Formula & Space group & Case & Theory & Result \\
\hline
BaGa$_{2}$Sb$_{2}$O$_{7}$ & R32 & antimony-121 Mössbauer spectra & r2SCAN meta-GGA & antimony isomer shift referenced to InSb -1.74 mm/s; Sb quadrupole interaction eQV_zz 14.95 mm/s; principal EFG component V$_{zz}$ at the Sb site -34.1 ×10²¹ V/m²; antimony electric field gradient (EFG) asymmetry parameter 0.00 \\
NaSbP2S6 & P21 & 121Sb Mössbauer spectrum & r2SCAN meta-GGA & antimony isomer shift referenced to InSb -6.46 mm/s; Sb quadrupole interaction eQV_zz 7.98 mm/s; principal EFG component V$_{zz}$ at the Sb site -18.2 ×10²¹ V/m²; antimony electric field gradient (EFG) asymmetry parameter 0.10 \\
LiMoSb$_{2}$O$_{8}$ & Cmmm & antimony-121 Mössbauer spectra & r2SCAN meta-GGA & antimony isomer shift referenced to InSb 7.89 mm/s; Sb quadrupole interaction eQV_zz -3.18 mm/s; principal EFG component V$_{zz}$ at the Sb site 7.26 ×10²¹ V/m²; antimony electric field gradient (EFG) asymmetry parameter 0.03 \\
CaMg$_{2}$Sb$_{2}$ & P$\bar{3}$m1 & antimony-121 Mössbauer spectra & r2SCAN+rVV10 & antimony isomer shift referenced to InSb 1.61 mm/s; Sb quadrupole interaction eQV_zz -0.48 mm/s; principal EFG component V$_{zz}$ at the Sb site 1.09 ×10²¹ V/m²; antimony electric field gradient (EFG) asymmetry parameter 0.00 \\
La$_{3}$Sb$_{2}$Te & Immm & antimony-121 Mössbauer spectra & r2SCAN+rVV10 & antimony isomer shift referenced to InSb 1.14 mm/s; Sb quadrupole interaction eQV_zz -0.50 mm/s; principal EFG component V$_{zz}$ at the Sb site 1.14 ×10²¹ V/m²; antimony electric field gradient (EFG) asymmetry parameter 0.84 \\
TiMnFeSb & F-43m & 121Sb Mössbauer spectrum & r2SCAN meta-GGA & antimony isomer shift referenced to InSb 3.58 mm/s; Sb quadrupole interaction eQV_zz 0.00 mm/s \\
MnPt$_{5}$Sb & P4/mmm & antimony-121 Mössbauer spectra & r2SCAN meta-GGA & antimony isomer shift referenced to InSb 2.37 mm/s; Sb quadrupole interaction eQV_zz 1.29 mm/s; principal EFG component V$_{zz}$ at the Sb site -2.93 ×10²¹ V/m²; antimony electric field gradient (EFG) asymmetry parameter 0.00 \\
Ca2Rh4SbAs3 & P-4m2 & 121Sb Mössbauer spectrum & r2SCAN meta-GGA & antimony isomer shift referenced to InSb 0.82 mm/s; Sb quadrupole interaction eQV_zz 9.10 mm/s; principal EFG component V$_{zz}$ at the Sb site -20.7 ×10²¹ V/m²; antimony electric field gradient (EFG) asymmetry parameter 0.00 \\
Pb4Zr2Sb2O13 & Imm2 & 121Sb Mössbauer spectrum & r2SCAN meta-GGA & antimony isomer shift referenced to InSb 8.41 mm/s; Sb quadrupole interaction eQV_zz -3.44 mm/s; principal EFG component V$_{zz}$ at the Sb site 7.84 ×10²¹ V/m²; antimony electric field gradient (EFG) asymmetry parameter 0.16 \\
Ba$_{3}$Sn$_{2}$Sb$_{2}$ & C2/m & antimony-121 Mössbauer spectra & r2SCAN+rVV10 & antimony isomer shift referenced to InSb 0.63 mm/s; Sb quadrupole interaction eQV_zz -13.75 mm/s; principal EFG component V$_{zz}$ at the Sb site 31.4 ×10²¹ V/m²; antimony electric field gradient (EFG) asymmetry parameter 0.01 \\
Y$_{6}$Bi$_{2}$SbTe$_{3}$ & C2/m & antimony-121 Mössbauer spectra & r2SCAN+rVV10 & antimony isomer shift referenced to InSb 1.73 mm/s; Sb quadrupole interaction eQV_zz -0.66 mm/s; principal EFG component V$_{zz}$ at the Sb site 1.51 ×10²¹ V/m²; antimony electric field gradient (EFG) asymmetry parameter 0.19 \\
Sb(SH)S & Pnma & antimony-121 Mössbauer spectra & r2SCAN+rVV10 & antimony isomer shift referenced to InSb -6.38 mm/s; Sb quadrupole interaction eQV_zz 10.40 mm/s; principal EFG component V$_{zz}$ at the Sb site -23.7 ×10²¹ V/m²; antimony electric field gradient (EFG) asymmetry parameter 0.05 \\
Ca2Au4Ga3Sb & P-4m2 & 121Sb Mössbauer spectrum & r2SCAN meta-GGA & antimony isomer shift referenced to InSb -0.95 mm/s; Sb quadrupole interaction eQV_zz 3.26 mm/s; principal EFG component V$_{zz}$ at the Sb site -7.43 ×10²¹ V/m²; antimony electric field gradient (EFG) asymmetry parameter 0.00 \\
MgSb2O6 & P42/mnm & 121Sb Mössbauer spectrum & r2SCAN meta-GGA & antimony isomer shift referenced to InSb 8.45 mm/s; Sb quadrupole interaction eQV_zz 1.92 mm/s; principal EFG component V$_{zz}$ at the Sb site -4.38 ×10²¹ V/m²; antimony electric field gradient (EFG) asymmetry parameter 0.19 \\